DFT results

CaPb(110) surface (#123), slab thickness = 5.0 Å by r²SCAN → electron work function 2.62 eV